DFT results

Task: estimate the r2SCAN result for Sc₂S₃ [R3̄].
Answer: zz component of the S electric-field-gradient tensor in its principal axis system -1.81 ×10²¹ V/m², asymmetry parameter η of the S EFG tensor 0.80, S quadrupolar coupling constant C_Q (absolute value) 3.04 MHz and highest S NQR frequency 1.68 MHz

Task: estimate the DD-RSH-CAM result for the Al_Mg defect in MgCaSrSbAs [Cmc2₁].
Answer: E(0/+) - E_VBM 1.68 eV and donor ionization energy (0/+) 0.02 eV

Task: estimate the r2SCAN result for Pd₁₁Zr₉ [I4/m] (pressurized to 8 GPa).
Answer: atomic volume 17.5 A^3/atom

Q: What does PET-OMat-S (machine-learned potential) give for Ga₇N₂P₄As [R3m]?
A: The softest optical mode frequency at q = 0 (negative if unstable) is 40.40 cm^-1.